Computed values

According to PET-OMAD-S (machine-learned potential), ordered Cd0.8Zn0.2Se0.2Te0.8 (space group I-4m2) has a volume of the unit cell (20 atoms) of 633.8 Å³.

At the PET-OMat-S (machine-learned potential) level, WPdNi (space group Cmcm) shows a volume of the conventional unit cell (Z = 4) of 165.5 Å³.

At the PET-OMAD-S+D3(BJ) (machine-learned potential) level, ordered In0.75Al0.25Sb0.25P0.5As0.25 (space group Ima2) shows a volume of the unit cell of 832.0 Å³ and a number of atoms in the cell of 32.

According to GGA-PBEsol, CdPb3Ta4O14 (space group R-3m) has a volume of the conventional unit cell (hexagonal axes, Z = 3) of 899.4 Å³.

At the TPSS level, InN shows a volume of the unit cell (4 atoms) of 64.04 Å³.

According to r²SCAN, Mg3Pb4S7 (space group R-3m) has a volume of the unit cell (hexagonal axes, Z = 3) of 952.1 Å³.

At the SevenNet-0 (machine-learned potential) level, CoFe (space group Cmmm) (remark: doubtful: it relaxed to a cell whose proportions differ from the given one's by over 8%) shows a conventional cell volume of 45.33 Å³, a number of atoms in the cell of 4 and a volume per atom of 11.33 Å³.

According to r²SCAN, γ-AgI has a cell volume (8 atoms) of 283.6 Å³.

At the r2SCAN+rVV10 level, CuTi2SbO6 (space group Cmmm) shows a unit cell volume of 223.6 Å³ and a number of formula units Z of 2.

According to r²SCAN, WMnRhIr (space group Pmmm) has a conventional cell volume (4 atoms) of 56.12 Å³.

According to HSE, N-Nb2O5 (space group C2/m) has a unit-cell volume (112 atoms) of 1567 Å³ and a volume per atom of 13.99 Å³.

According to r²SCAN, NaSc(CN2)2 (space group Pbcn) has a volume of the unit cell of 405.8 Å³ and a number of formula units Z of 4.

According to mBEEF, LaIrGaSi (space group Cmcm) has a volume of the conventional unit cell of 316.2 Å³ and a number of formula units Z of 4.

According to r²SCAN, RaBOF3 (space group P21/c) has a volume of the conventional unit cell of 331.0 Å³ and a number of atoms in the cell of 24.

According to PBE+D3(BJ), VPt3Te8 (space group P2/m) has a cell volume of 293.9 Å³ and a number of atoms in the cell of 12.

At the OFR2 level, VIr (space group Cmcm) shows a unit-cell volume of 217.0 Å³ and a number of formula units Z of 8.

At the optB88-vdW level, Ge2BiSbSe5 (space group R3m) shows a volume of the conventional unit cell (hexagonal axes, 27 atoms) of 751.8 Å³.

At the GGA-PBE level, Li6Sb2Se5S (space group P1) shows a conventional cell volume of 326.3 Å³ and a number of formula units Z of 1.

At the GGA-PBE level, SrHfO3 (space group P4mm) (remark: doubtful) shows a unit cell volume (Z = 1) of 70.34 Å³.

At the r²SCAN level, NbW (space group Fd-3m) shows a volume of the unit cell of 268.0 Å³, a number of atoms in the cell of 16 and a volume per atom of 16.75 Å³.

According to r²SCAN, ThGeSe (space group I4/mmm) has a unit cell volume of 290.9 Å³ and a number of atoms in the cell of 12.

At the GGA-PBEsol level, Mg3RhCu2In3 (space group P-62m) shows a unit cell volume of 159.7 Å³ and a number of formula units Z of 1.

At the GGA-PBE level, PtAuSi2 (space group P21/m) shows a conventional cell volume of 137.1 Å³ and a number of atoms in the cell of 8.

At the r2SCAN+rVV10 level, TiTe (space group P4/nmm) shows a cell volume V (Z = 2) of 90.44 Å³.